DFT results

Within r²SCAN+rVV10, monoclinic NaBaSbS3 [P2_1/c] (remark: without LO-TO splitting) is found to have a highest phonon wavenumber at q = 0 (without LO–TO splitting) of 353 cm⁻¹.